Calculated properties

lithium caesium sulphate (space group Pnma, orthorhombic) | r2SCAN+rVV10 | formation enthalpy -2.1 eV/atom
NiLaGe₃ (space group Cmmm, orthorhombic) | DFT-r2SCAN | EFG tensor eigenvalue V_zz for La -2.59 ×10²¹ V/m² | La quadrupolar asymmetry parameter η_Q 0.13 | magnitude of the La quadrupole coupling constant 12.9 MHz | highest ν_NQR(La) 2.76 MHz | EFG tensor eigenvalue V_zz for Ni -4.61 ×10²¹ V/m² | Ni quadrupolar asymmetry parameter η_Q 0.07
Bi₂Sr₂O₇ (space group Imma, orthorhombic), hole carriers | r2SCAN + SOC (remark: The undoped crystal's own electrons and holes change the coefficient by 10 μV/K or more up to 10¹⁸ per cm³ at 600 K and up to 10¹⁹ at 900 K, and the second set's often at heavier doping and lower temperature too. Those values, of which some even have their sign reversed, hang on the gap, and on giving electrons and holes the same relaxation time. r2SCAN usually makes a gap too narrow. HSE06 gives these bands a gap of 1.71 eV) | maximum S²σ/τ at 300 K 14 ×10¹⁰ W/(m K² s) | maximum S²σ/τ at 600 K 21 ×10¹⁰ W/(m K² s) | maximum S²σ/τ at 900 K 24 ×10¹⁰ W/(m K² s)
Pt₆CoV₂ (space group Fmmm, orthorhombic) | DFT-r2SCAN | magnetization M 0.0 μB per atom
CaB2C2 (space group I4/mcm), P on C's site, in the growth that favours it most | r2SCAN with HSE06 band edges | midgap formation energy 2.10 eV
GaMg₂AgS₄ (space group I-42m, tetragonal), Ga on the Mg site (GaMg) | r2SCAN with HSE06 band edges | N_unpaired (q = +1) 0.00 | N_unpaired (q = 0) 1 | N_unpaired (q = -1) 0.00
MnTi₄ (space group I4/m, tetragonal) | DFT-r2SCAN | optical absorption per unit volume of a small spherical particle in water between 400 and 700 nm 9.7 μm²/μm³ | optical absorption per unit volume of a small spherical particle in water between 700 and 1350 nm 4.8 μm²/μm³
Cu₂BiYO₂S₂ (space group P4mm, tetragonal) | DFT-r2SCAN | mean atomic volume 16 A^3/atom
Co4RuSi5 (space group P4/m) | SevenNet-l3i5 (machine-learned potential) (remark: doubtful: it relaxed to a cell whose proportions differ from the given one's by over 8%) | polycrystalline shear modulus in the Voigt-Reuss-Hill approximation 29.12 GPa | Hill-averaged Young's modulus 82.69 GPa | stiffness matrix element C11 200.9 GPa | stiffness matrix element C12 147.0 GPa | stiffness matrix element C13 191.0 GPa | stiffness matrix element C33 225.2 GPa
Ba₂Ge₅Si₃O₁₈ (space group P-6, hexagonal) | DFT-r2SCAN (remark: signs depend on the cell's orientation) | d22 coefficient for second-harmonic generation 0.22 pm/V | d11 coefficient for second-harmonic generation 0.04 pm/V
Rh₂CrSe₄ (space group C2/m, monoclinic) | DFT-r2SCAN | mean atoms-in-molecules (AIM) charge on Cr 1.16 e | mean atoms-in-molecules (AIM) charge on Rh 0.31 e | mean atoms-in-molecules (AIM) charge on Se -0.44 e
alpha-lanthanum metaborate, Ge incorporated on the B sublattice (GeB), site 8f at 0.23 0.43 0.08, in the growth that favours it most | r2SCAN with HSE06 band edges | midgap formation energy 1.44 eV
Pt6HfGe4 (space group P-6m2) | PET-OMat-S (machine-learned potential) | compression modulus 154 GPa
InSbSe (space group Cm), at 300 K | r2SCAN+rVV10 | lattice thermal conductivity κ_L in the a direction 0.98 W/(m K) | phonon thermal conductivity along b 6.9 W/(m K) | c-axis phonon thermal conductivity k_ph 2.0 W/(m K)
SmRh3B (space group Pm-3m) | DFT-r2SCAN | formation enthalpy -0.6 eV/atom
PaCa₂K₃Te₆ (space group C2/m, monoclinic) | r2SCAN shifted to the HSE06 gap + SOC | theoretical absorption onset relative to the band gap 0.17 eV | optical absorption edge at 10 μm⁻¹ (direct transitions only) 2.55 eV | direct optical absorption coefficient α at λ = 589 nm 0.00 per μm | ideal solar cell efficiency η (thickness L = 0.5 μm, direct absorption) 16.5 %
Sn₄Au₄Zr₃ (space group I-42m, tetragonal) | DFT-r2SCAN | in-plane (ab) hole effective mass 0.36 mₑ
ReNiAgCaO₆ (space group P2₁, monoclinic) | r2SCAN+U | formation enthalpy -1.8 eV/atom
CdCa₅Se₆ (space group C2/m, monoclinic) | DFT-HSE06 | theoretical smallest direct gap 2.98 eV | theoretical E_gap with SO coupling 2.84 eV | theoretical direct gap E_g,dir with spin-orbit coupling included 2.84 eV
Sn₆Au₂AgPd (space group P2₁/c, monoclinic) | DFT-r2SCAN | theoretical E_gap with SO coupling 0.00 eV
CdI2 (space group R-3m) | r2SCAN+rVV10 | shortest Cd–I distance 2.99 angstrom
Cs3Eu(AsO4)2 (space group P21/m) | DFT-r2SCAN | magnetic moment at the Eu site 5.96 μ_B
InCr5Se8 (space group Cm) | DFT-r2SCAN | E_VBM − E_VBM(opposite spin) 0.28 eV | E_CBM(opposite spin) − E_CBM 0.69 eV
WTlCsCl₆ (space group P312, trigonal) | r2SCAN+U+rVV10 | shortest W–Cl distance 2.40 angstrom | shortest Tl–Cl distance 3.15 angstrom | shortest Cs–Cl distance 3.41 angstrom